Computed values

1. tetragonal Ge2RuZr2 (space group P4/mbm, no. 127), (100) surface, 12.9 Å film: HSE06 hybrid DFT work function 4.0 eV
2. monoclinic AlGa2P2Sb (space group Cm, no. 8), +2% biaxial strain in the (100) plane, other dimensions held: PET-OMAD-S (machine-learned potential) total energy per atom referenced to zero strain 9.020 meV per atom, avg. in-plane stress (+ = tension) 3.033 GPa
3. rhombohedral Mg2SSe (space group R-3m, no. 166), temperature: 300: r2SCAN meta-GGA lattice thermal conductivity κL in the c direction at 300 K from the phonon BTE with the r2SCAN functional 5.41 W/mK
4. orthorhombic Cd3Hg2S4Te (space group Imm2, no. 44): PET-OMat-S (machine-learned potential) cell volume per atom 28 Å³ per atom
5. orthorhombic O2Ru (space group Pbcn, no. 60): r2SCAN+rVV10 modulus of rigidity (G) 98 GPa, E-modulus 261 GPa
6. F-43m GaN(110)/P21 Te2O5(001) heterojunction: r2SCAN+rVV10 with HSE06 band edges barrier height for holes going from GaN to Te2O5 1.17 eV, barrier height for electrons going from Te2O5 to GaN 0.84 eV
7. orthorhombic Br3ITa (space group Immm, no. 71): r2SCAN+rVV10 Vzz at the Ta nucleus 7.44 ×10²¹ V/m², electric field gradient asymmetry η at the tantalum nucleus 0.88, abs(CQ) for Ta 570 MHz, highest NQR transition frequency for Ta 112 MHz, Vzz at the I nucleus -42.9 ×10²¹ V/m², electric field gradient asymmetry η at the iodine nucleus 0.40
8. rhombohedral CaO8Sr2V2 (space group R-3m, no. 166): r2SCAN meta-GGA bulk modulus B 94 GPa